With r²SCAN, we obtain for In$_{3}$Ho$_{5}$ (P6$_{3}$/mcm) an average net Bader charge per Ho atom of 1.19 e and an average net Bader charge per In atom of -1.99 e.

With HSE06, we obtain for TlTe (I4/mcm) a calculated bandgap energy of 0.0 eV.

Calculations on amorphous indium aluminum zinc oxide (In$_{0.56}$Al$_{0.24}$Zn$_{0.2}$O$_{1.4}$) with r²SCAN+rVV10 (remark: a learned potential made the glass) yield a harmonic specific heat at 100 K of 0.183 J/g·K, a harmonic specific heat at 150 K of 0.271 J/g·K, a harmonic specific heat at 200 K of 0.340 J/g·K, a harmonic specific heat at 250 K of 0.391 J/g·K, a harmonic specific heat at 300 K of 0.429 J/g·K and a harmonic specific heat at 400 K of 0.477 J/g·K.

Calculations on TcPbI$_{6}$ (C2/m) with r²SCAN+rVV10 yield a volume per atom of 45 Å3/atom.

With r²SCAN+rVV10, we obtain for the Nb(110)/ML MoSSe (Se side down) junction an unrelaxed separation energy per unit area of 1.702 J/m^2, an interlayer distance of 2.396 Å, a WF of the contact of 4.720 eV and a shift of the vacuum level caused by the 2D overlayer of 0.450 eV.

Calculations on Cu2Au3Sn (Cmmm) with PET-OMAD-S (machine-learned potential) yield a heat of formation of 0.0 eV per atom.

Experiment gives CaZn2Si2O7(H2O) (junitoite) a density of 3.5 g/cm³. With r²SCAN, we obtain for junitoite (CaZn$_{2}$Si$_{2}$O$_{7}$·H$_{2}$O) an energy above the ground-state hull of 2 meV/atom, an energy of cohesion of 5.14 eV per atom and a crystallographic density D$_{x}$ of 3.53 g/cm3.

Calculations on TiOs on Si(111) with r²SCAN with HSE06 band edges (remark: this method failed its lab check) yield a Schottky barrier to the conduction band of 0.30 eV and a Schottky barrier to the valence band of 0.82 eV.